Computed values

CaGa2Sb2 (space group R-3m) was studied in HSE06, where its calculated band gap with spin-orbit coupling equals 0.00 eV.
Within HSE06, B2Ba2CaN4 (space group R-3m) is found to have a calculated band gap with spin-orbit coupling of 3.25 eV.
AuCaSb (space group P6_3/mmc) was studied in HSE06, where its calculated band gap with spin-orbit coupling equals 0.00 eV.
AlAsBiO6 (space group P-31c) was studied in HSE06, where its calculated band gap with spin-orbit coupling equals 0.00 eV.